| Crystal | Space group | System | Functional | Remark | Result |
|---|---|---|---|---|---|
| LiSr<sub>2</sub>Ga<sub>7</sub> | C222 | - | r2SCAN meta-GGA | - | volume per atom 20.7 Å³/atom |
| Ba2Sc2O5 | Ima2 | - | r2SCAN meta-GGA | - | powder SHG coefficient 2.03 pm/V; maximum SHG coefficient d for parallel pump and harmonic polarizations 3.05 pm/V; Miller's ratio 0.077 pm/V |
| LiTlCa<sub>2</sub>Cl<sub>6</sub> | R3 | - | r2SCAN+rVV10 shifted to the HSE06 gap | - | ordinary refractive index at 589 nm 1.80; refractive index along the c axis at 589 nm 1.78 |
| γ-germanium nitride | - | holes in the valence band | HSE06 + SOC | - | max. power factor/τ (T = 300 K) 74 ×10¹⁰ W/(m K² s); max. power factor/τ (T = 600 K) 100 ×10¹⁰ W/(m K² s); max. power factor/τ (T = 900 K) 110 ×10¹⁰ W/(m K² s) |
| Mg<sub>3</sub>NbSbO<sub>8</sub> | R3m | - | r2SCAN+D3(BJ) | - | direction-averaged optical dielectric constant 3.402; static refractive index n(0) averaged over directions 1.845; double refraction (n<sub>e</sub> − n<sub>o</sub>) 0.043 |
| Ba<sub>3</sub>Ag<sub>2</sub>Ge<sub>2</sub> | C2/m | - | r2SCAN meta-GGA | - | 5p orbital population per Ba atom (occupied states) 6.0; DOS-weighted average of E − E<sub>F</sub> over occupied Ba 5p states -13.92 eV; 4d orbital population per Ag atom (occupied states) 9.9; DOS-weighted average of E − E<sub>F</sub> over occupied Ag 4d states -4.81 eV; 4s orbital population per Ge atom (occupied states) 1.7; DOS-weighted average of E − E<sub>F</sub> over occupied Ge 4s states -7.74 eV |
| TaW<sub>14</sub>Mo | Cmmm | - | r2SCAN meta-GGA | - | absorption cross section per particle volume (C<sub>abs</sub>/V) for a small sphere immersed in water, 400 to 700 nm 11 μm²/μm³; absorption cross section per particle volume (C<sub>abs</sub>/V) for a small sphere immersed in water, 700 to 1350 nm 4.9 μm²/μm³ |
| InSbS<sub>3</sub> | Pnma | In<sub>i</sub> | r2SCAN+rVV10 with HSE06 band edges | further charges may be stable | (+1/+3) defect level above the top of the valence band 1.38 eV; (+1/+3) defect level below the bottom of the conduction band 0.75 eV |
| ErMgPd | P-62m | - | r2SCAN meta-GGA | - | optical dielectric constant (real part, 633 nm) -8.0; absorptive part ε<sub>2</sub> of the complex permittivity for 633 nm light 14 |
| LaIrPtGa<sub>5</sub> | Imm2 | - | r2SCAN meta-GGA | - | elastic constant C<sub>11</sub> 162 GPa; elastic constant C<sub>12</sub> 84.5 GPa; elastic constant C<sub>13</sub> 54.0 GPa; elastic constant C<sub>22</sub> 159 GPa; elastic constant C<sub>23</sub> 88.2 GPa; elastic constant C<sub>33</sub> 159 GPa |
| LaAg2Si2 | I4/mmm | - | r2SCAN meta-GGA | - | energy of the highest-frequency phonon mode 53 meV |
| C<sub>14</sub>H<sub>17</sub>BrCl<sub>2</sub>N<sub>2</sub>S | P-1 | - | r2SCAN+rVV10 | - | electron band mass 5.70 m_e |
| IrNb<sub>4</sub>S<sub>8</sub> | P6<sub>3</sub>/mmc | - | r2SCAN meta-GGA | - | wavelength at the reflectance minimum 720 nm; reflectivity at the bottom of the spectral dip 34 % |
| ordered InP<sub>0.4</sub>As<sub>0.4</sub>Sb<sub>0.2</sub> | R3m | - | PET-MAD-S 1.6 (machine-learned potential) | - | elastic tensor component C<sub>44</sub> 22.48 GPa; VRH Poisson's ratio 0.305; empirical-model Hv 3.785 GPa; longitudinal wave speed c<sub>L</sub> in a polycrystal 4.109 km s⁻¹; transverse sound velocity v<sub>t</sub> of the polycrystalline aggregate 2.177 km s⁻¹; Θ<sub>D</sub> (elastic) 237.2 K |
| TaMoN on 3C-SiC(001) | - | - | r2SCAN with HSE06 band edges | this method failed its lab check | E<sub>c</sub> − E<sub>F</sub> at the interface 0.82 eV; E<sub>F</sub> − E<sub>v</sub> at the interface 1.40 eV |
| InGa<sub>3</sub>Al<sub>2</sub>P<sub>6</sub> | Pmm2 | - | DFT (PBEsol) | without LO-TO splitting | highest optical phonon frequency at Γ 444 cm-1 |
| Cr2Ni5Rh5 | C2/m | - | r2SCAN meta-GGA | - | electronic DOS at the Fermi energy 1.00 per eV per atom |
| Ba2SrS3 | P-3m1 | - | r2SCAN and r2SCAN+rVV10 | - | ω<sub>LO</sub>,max 269 cm-1 |
| C<sub>10</sub>H<sub>10</sub>N<sub>4</sub>O<sub>6</sub>Zn | P2<sub>1</sub>/c | - | r2SCAN+rVV10 | - | calculated bandgap 2.71 eV |
| NaBr7 | P-1 | - | r2SCAN+rVV10 | - | hole effective mass m<sub>h</sub>* at 15° from [001] 1.3 m_e; m<sub>h</sub>* (23° from b) 1.5 m_e; hole effective mass at 5 degrees from the direction perpendicular to the bc plane 5.5 m_e |
| Fr2LiEuCl6 | Fm-3m | - | r2SCAN+rVV10 | - | energy above hull (E<sub>hull</sub>) 0.0 meV/atom; D<sub>calc</sub> 4.65 g/cm³; ΔE<sub>f</sub> with SOC -2.355 eV/atom |
| W<sub>2</sub>Ru<sub>3</sub>Cu<sub>3</sub> | Amm2 | - | r2SCAN meta-GGA | - | DOS near E<sub>F</sub> (about ±0.2 eV) 0.628 states/eV per atom |
| LaCr<sub>2</sub>AmO<sub>6</sub> | Pmc2<sub>1</sub> | - | r2SCAN+U shifted to the HSE06 gap | - | static refractive index n(0) 2.17; ion-clamped dielectric constant 4.70; real part of the complex refractive index at 589 nm 2.22; birefringence Δn at long wavelengths 0.024; Δn(589 nm) 0.039; Abbe number (ν<sub>d</sub>) 24 |
| Li3MnBr6 | P21/c | - | r2SCAN+U+rVV10 | - | closest Mn–Br contact distance 2.47 Å; closest Li–Br contact distance 2.56 Å |
| Ni<sub>2</sub>RuRh<sub>5</sub> | I4/mmm | - | r2SCAN meta-GGA | - | spontaneous magnetization 0.66 T; electron spin polarisation at ε<sub>F</sub> -21 % |
| Cs<sub>2</sub>SiTe<sub>4</sub> | C2/m | - | r2SCAN+rVV10 | - | bulk modulus B 13 GPa |
| SrCuSn3 | I4mm | - | r2SCAN meta-GGA | - | strontium 4d density of states at the Fermi energy per eV per strontium atom 0.15; copper 3d density of states at the Fermi energy per eV per copper atom 0.069; tin 5s density of states at the Fermi energy per eV per tin atom 0.057; tin 5p density of states at the Fermi energy per eV per tin atom 0.26 |
| Ibam SiS<sub>2</sub>(010)/Fm-3m RbF(100) | - | - | r2SCAN+rVV10 | - | W<sub>sep</sub> 0.161 J/m2; closest atomic contact across the interface 3.61 Å; interface dipole potential step ΔV 0.402 eV |
| BaPdAs<sub>2</sub> | Cmcm | - | PET-MAD-S 1.6 (machine-learned potential) | - | lowest optical-branch frequency at the BZ center (negative for an imaginary mode) 58.97 cm-1 |
| CrTi<sub>3</sub>S<sub>6</sub> | R-3 | - | PBEsol+DMFT at 600 K with a fixed double counting, paramagnetic | - | charge gap of the paramagnetic DMFT solution 0.0 eV; largest single-axis instantaneous local moment from dynamical mean-field theory 3.71 Bohr magnetons; largest long-time local moment (z component, paramagnetic DMFT) 3.50 Bohr magnetons |
| VPd<sub>12</sub>Zn<sub>3</sub> | P4/mmm | - | r2SCAN meta-GGA | - | magnetic moment per atom 0.00 μ_B/atom |
| magnesium telluride (MgTe) | R-3m | - | r2SCAN+rVV10 | - | specific isochoric heat capacity c<sub>v</sub> at T = 298 K 0.309 J/g·K |